Simulation summary

- MgCdSb2 (P21/c), temperature: 300: derived from AMSET without the carriers' screening of phonons (r2SCAN's bands fitted to HSE06's, with spin-orbit coupling), and from the phonons' Boltzmann equation (r2SCAN+rVV10) peak figure of merit with electrons at 600 K for the lattice scaled from 300 K 1.69